Computed values

crystal & symmetry & case & theory & adsorption energy of whole CH4 in r2SCAN [eV] \\
\hline
PrHgTl & P63/mmc & (11-20) surface & DFT (r2SCAN) & -0.19 \\